Computed values

With DFT (PBEsol), we obtain for Si2CGe [Fmm2] a conventional cell volume (Z = 4) of 260.5 Å³. With HSE06 hybrid DFT, we obtain for Mg2VO3 [Immm] a unit cell volume of 114.0 Å³ and a number of formula units Z of 2. With r2SCAN meta-GGA, we obtain for KPt2Se3 [P-3m1] a conventional cell volume of 313.8 Å³, a number of formula units Z of 2 and a volume per atom of 26.15 Å³. Calculations on In4BiN3 [P-43m] with GFN1-xTB (tight binding) yield a volume of the conventional unit cell of 181.9 Å³, a number of atoms in the cell of 8 and a volume per atom of 22.74 Å³. Calculations on Nb5B6 [Cmmm] with DFT (PBEsol) yield a unit cell volume of 233.8 Å³ and a number of formula units Z of 2. With r2SCAN meta-GGA, we obtain for NbCuAl2 [P4/mmm] a unit cell volume (4 atoms) of 59.04 Å³ and a volume per atom of 14.76 Å³. Calculations on zinc blende ZnSe [F-43m] with MS2 yield a volume of the unit cell of 179.8 Å³, a number of formula units Z of 4 and a volume per atom of 22.47 Å³. With r2SCAN meta-GGA, we obtain for Ra2NiCoO6 [R-3m] a volume of the unit cell (hexagonal axes, Z = 6) of 796.2 Å³. With DFT (PBEsol), we obtain for Co3Zn [P-6m2] a volume of the unit cell (Z = 1) of 43.69 Å³. Calculations on BaBF5 [Pmn21] with r2SCAN meta-GGA yield a conventional cell volume (14 atoms) of 188.6 Å³ and a volume per atom of 13.47 Å³. With PET-OMat-S (machine-learned potential), we obtain for NbTiMo2 [Cmmm] a volume of the unit cell of 131.7 Å³, a number of formula units Z of 2 and a volume per atom of 16.46 Å³. Calculations on V6C2N [P-31m] with r2SCAN meta-GGA yield a volume of the conventional unit cell of 95.49 Å³ and a number of atoms in the cell of 9. Calculations on Gd(NO3)(OH)2 [P21] with r2SCAN+rVV10 yield a cell volume V (Z = 2) of 176.2 Å³. With r2SCAN meta-GGA, we obtain for EuCrH5 [Pnma] a volume of the conventional unit cell (28 atoms) of 259.8 Å³. Calculations on TiBiS2 [P-6m2] with rSCAN yield a unit cell volume of 87.49 Å³, a number of atoms in the cell of 4 and a volume per atom of 21.87 Å³. With DFT (PBEsol), we obtain for Ti4N5 [I4/m] a unit cell volume (18 atoms) of 179.4 Å³. With DFT-LDA, we obtain for MgCu2GeTe2Se2 [Fmm2] a cell volume V (Z = 4) of 777.2 Å³. Calculations on Te6ICl2 [Cm] with r2SCAN+rVV10 yield a volume of the conventional unit cell of 1210 Å³ and a number of atoms in the cell of 36. With DFT (PBEsol), we obtain for MnCoS [F-43m] a unit cell volume (Z = 4) of 153.0 Å³. With r2SCAN meta-GGA, we obtain for Pr2NiZn [P21/m] a volume of the unit cell of 194.5 Å³, a number of formula units Z of 2 and a volume per atom of 24.31 Å³. With DFT-LDA, we obtain for ScSnSe2I [I-4m2] a volume of the conventional unit cell of 318.8 Å³ and a number of formula units Z of 2. With DFT (PBEsol), we obtain for CdGa2PbAs4 [I-42m] a volume of the conventional unit cell (16 atoms) of 416.3 Å³. With DFT (PBE), we obtain for rock-salt ScS [Fm-3m] a cell volume V (Z = 4) of 142.0 Å³. With PBE+D3(BJ), we obtain for SnMoSe2S2 [P3m1] a unit cell volume (Z = 1) of 124.5 Å³.